- MgV<sub>4</sub>S<sub>8</sub> [F-43m]: r2SCAN total spin moment per formula unit 6.00 μB
- ThCo<sub>2</sub>GeC [Cmcm]: r2SCAN total spin moment per formula unit 0.00 μB
- Tl<sub>2</sub>Cu<sub>2</sub>SnS<sub>4</sub> [Ibam]: r2SCANh total spin moment per formula unit 0.00 μB
- Li<sub>2</sub>BeSiO<sub>4</sub> [P2<sub>1</sub>/c]: r2SCAN total spin moment per formula unit 0.00 μB
- CoSbO<sub>3</sub> [Pc]: r2SCAN+U+rVV10 total spin moment per formula unit 0.00 μB
- Cr2CuAgSbS6 [C2]: r2SCAN (remark: another spin order may be lower) total spin moment per formula unit 5.00 μB
- Rb<sub>2</sub>LaBr<sub>5</sub> [Pnma]: HSEsol total spin moment per formula unit 0.00 μB
- PtSO<sub>4</sub> [C2/c]: r2SCAN total spin moment per formula unit 0.00 μB
- Lu<sub>3</sub>Co<sub>2</sub>In<sub>4</sub> [P-6]: r2SCAN total spin moment per formula unit 0.00 μB
- Lu<sub>31</sub>AlO<sub>32</sub>(O<sub>2</sub>)<sub>16</sub> [Cm]: r2SCAN total spin moment per formula unit 0.00 μB
- MgGaO(PO4) [C2/c]: r2SCAN total spin moment per formula unit 0.00 μB
- CoAl [P6<sub>3</sub>/mmc]: MS2 (remark: another spin order may be lower) total spin moment per formula unit 0.74 μB
- Bi2Ni2Al2O9 [Pbam]: PBE+U (remark: another spin order may be lower) total spin moment per formula unit 2.00 μB
- V2InC [P63/mmc]: r2SCAN total spin moment per formula unit 0.00 μB
- In₂ThBr₆ [C2/c]: r2SCAN+rVV10 total spin moment per formula unit 0.00 μB
- CuAu-ordered InAlAs<sub>2</sub>: r2SCAN total spin moment per formula unit 0.00 μB
- Zn2Mn3O8 [C2/m]: r2SCAN+U (remark: the magnetic order is undecided) total spin moment per formula unit 9.00 μB
- Th<sub>4</sub>B [Pm-3m]: r2SCAN+rVV10 total spin moment per formula unit 0.00 μB
- ScTe<sub>2</sub> [P-3m1]: LDA total spin moment per formula unit 0.00 μB
- U<sub>2</sub>TlSe<sub>6</sub> [Immm]: PBEsol+SOC (remark: other calculations of this phase find no net moment) total spin moment per formula unit 2.71 μB
- Hf3TiFe2 [Amm2]: PBEsol (remark: another spin order may be lower) total spin moment per formula unit 0.73 μB
- WNiCoCu [F-43m]: LDA (remark: doubtful) total spin moment per formula unit 0.00 μB
- Fe<sub>2</sub>CuAl<sub>3</sub> [P4/mmm]: LDA total spin moment per formula unit 0.22 μB
- HgGa<sub>2</sub>Te<sub>4</sub> [P2<sub>1</sub>2<sub>1</sub>2<sub>1</sub>]: r2SCAN+rVV10 total spin moment per formula unit 0.00 μB